Simulation summary

PdPtCu6 in Fm-3m, spin-orbit: if heavy | Ziman's formula (on r2SCAN's electron-phonon coupling, with PBEsol's spin-orbit correction) | temperature coefficient of the phonon-limited resistivity at 300 K (r2SCAN, with any spin-orbit correction): 0.362 % per K
Mg2PtSi in P63/mmc | Ziman's formula (on r2SCAN's electron-phonon coupling, with PBEsol's spin-orbit correction) | temperature coefficient of the phonon-limited resistivity at 300 K (r2SCAN, with any spin-orbit correction): 0.377 % per K
ZrTa2N in P4/nmm | Ziman's formula (on r2SCAN's electron-phonon coupling, with PBEsol's spin-orbit correction) | temperature coefficient of the phonon-limited resistivity at 300 K (r2SCAN, with any spin-orbit correction): 0.370 % per K